Calculated properties

| Crystal | Symmetry | Functional | Partial DOS of Hf 5d states at EF per eV and Hf atom | Partial DOS of Fe 3d states at EF per eV and Fe atom | Partial DOS of Sb 5s states at EF per eV and Sb atom | Partial DOS of Sb 5p states at EF per eV and Sb atom |
|---|---|---|---|---|---|---|
| monoclinic Hf₂FeSb | No. 11 | DFT (r2SCAN) | 0.60 | 0.50 | 0.015 | 0.13 |